When As4Fe5 (space group I4/m, No. 87) is calculated with OFR2, the net magnetic moment is 0.00 μB/formula unit.
When La4LiTe5 (space group I4, No. 79) is calculated with r²SCAN+rVV10, the net magnetic moment is 0.00 μB/formula unit.
When ZrTe5 (space group Cmcm) is calculated with rev-vdW-DF2, the net magnetic moment is 0.00 μB/formula unit.
We ran r²SCAN+rVV10 on BeK4Sb2 (space group R-3m, No. 166) and found that its net magnetic moment is 0.00 μB/formula unit.
When La2HfTaO7F (space group P-1) is calculated with DFT-HSE06, the net magnetic moment is 0.00 μB/formula unit.
When HoO2Rb (space group R-3m, No. 166) is calculated with DFT-r2SCAN (remark: 4f moments left out), the net magnetic moment is 0.00 μB/formula unit.
When GaKSe2 (space group C2/c, No. 15) is calculated with r²SCAN+rVV10, the net magnetic moment is 0.00 μB/formula unit.
We ran vdW-DF-cx on CsLiPtSe3 (space group C2/m) and found that its net magnetic moment is 0.00 μB/formula unit.
We ran DFT-r2SCAN on Ag3Na2O4 (space group C2/m, No. 12) and found that its net magnetic moment is 0.00 μB/formula unit.
We ran DFT-r2SCAN on CoFeMnV (space group F-43m, No. 216) and found that its net magnetic moment is 5.0 μB/formula unit.
When Cu4PdTb (space group P-6m2, No. 187) is calculated with DFT-r2SCAN (remark: 4f moments left out), the net magnetic moment is 0.00 μB/formula unit.
When NaCl-type holmium bismuthide is calculated with DFT-r2SCAN (remark: not the ground state), the net magnetic moment is 3.94 μB/formula unit.
When Ca3CdTe4 (space group P-43m) is calculated with r²SCAN+rVV10, the net magnetic moment is 0.00 μB/formula unit.
We ran DFT-r2SCAN on CrPtPdCu (space group F222) (remark: another spin order may be lower) and found that its net magnetic moment is 3.09 μB/formula unit.
When Ni12Si7V2 (space group P-3, No. 147) is calculated with DFT-r2SCAN (remark: another spin order may be lower), the net magnetic moment is 5.72 μB/formula unit.
We ran DFT-r2SCAN on Y2Mn3Al9 (space group Cmcm) and found that its net magnetic moment is 7.72 μB/formula unit.
We ran DFT-r2SCAN on Sc2Re3Al (space group P63/mmc) and found that its net magnetic moment is 0.00 μB/formula unit.
We ran DFT-r2SCAN on Ba3RhZn3 (space group Cmcm, No. 63) and found that its net magnetic moment is 0.00 μB/formula unit.
We ran DFT-r2SCAN on SSeY (space group P2_1/c, No. 14) and found that its net magnetic moment is 0.00 μB/formula unit.
When zinc indium selenide (space group I-4, No. 82) is calculated with r²SCANh, the net magnetic moment is 0.00 μB/formula unit.
We ran DFT-r2SCAN on CuSiY (space group P-6m2, No. 187) and found that its net magnetic moment is 0.00 μB/formula unit.
When CuPZr4 (space group P4/mcc, No. 124) is calculated with DFT-r2SCAN, the net magnetic moment is 0.00 μB/formula unit.
We ran DFT-r2SCAN on Ni3Si7Sr3 (space group Amm2, No. 38) and found that its net magnetic moment is 0.00 μB/formula unit.
When CoFe5Ir6 (space group C2/m, No. 12) is calculated with DFT-r2SCAN, the net magnetic moment is 0.43 μB/formula unit.
We ran r²SCANh on Bi8O28PTa3Y4 (space group P2/m, No. 10) and found that its net magnetic moment is 0.00 μB/formula unit.
When CdK2S2SeSnTe (space group Cm, No. 8) is calculated with r²SCANh, the net magnetic moment is 0.00 μB/formula unit.
We ran r²SCAN+D4 on Hg3O(NO3)N (space group P3m1) and found that its net magnetic moment is 0.00 μB/formula unit.
We ran MGGAC on Co2GeMn (space group Fm-3m, No. 225) and found that its net magnetic moment is 5.03 μB/formula unit.
We ran DFT-HSE06 on Nb3O8V (space group Cmmm, No. 65) (remark: not the ground state) and found that its net magnetic moment is 4.00 μB/formula unit.
When Au9Ca2SnZn2 (space group C222, No. 21) is calculated with DFT-r2SCAN, the net magnetic moment is 0.00 μB/formula unit.
We ran mTASK on CaCdO4V (space group Cm, No. 8) (remark: another spin order may be lower) and found that its net magnetic moment is 1.00 μB/formula unit.
When AlAs2Cd2GaS2 (space group P2_1, No. 4) is calculated with DFT-r2SCAN, the net magnetic moment is 0.00 μB/formula unit.